DFT results

CsNO in Amm2, no. 38 by GGA-PBEsol -> volume of the unit cell (6 atoms) 120.3 Å³, volume per atom 20.04 Å³
AsPSc₂Se₆Te₂ in P1, no. 1 by PET-OMat-S (machine-learned potential) -> cell volume V (Z = 1) 357.3 Å³